{"compound": "ZnGa2GeP4", "space_group": "I-4", "method": "evGW0 from r2SCAN", "lowest direct quasiparticle bandgap at the evGW₀ level [eV]": 2.05}
{"compound": "MgSn4Te5", "space_group": "I4/m", "method": "evGW0 from r2SCAN", "lowest direct quasiparticle bandgap at the evGW₀ level [eV]": 0.94}